First-principles data

Formula, Symmetry, Case, Theory, Result
TaV2Ga, P4/mmm, "tin incorporated on the gallium sublattice, dopant: Sn, 12.5%", OFR2, electronic density of states near the Fermi level (within about 0.4 eV) 0.859 states/eV per atom
cubic perovskite BaFeO3, -, -, hybrid DFT (HSE06), electronic density of states near the Fermi level (within about 0.4 eV) 0.097 states/eV per atom; spin polarisation in the vicinity of the Fermi level 93.28 %; largest on-site spin moment 3.724 μ_B
Zr2V2C3N, C2/m, -, HISS+SOC, electronic density of states near the Fermi level (within about 0.4 eV) 0.275 states/eV per atom
Hf2Ga3Si, Fddd, -, DFT (LDA), electronic density of states near the Fermi level (within about 0.4 eV) 0.688 states/eV per atom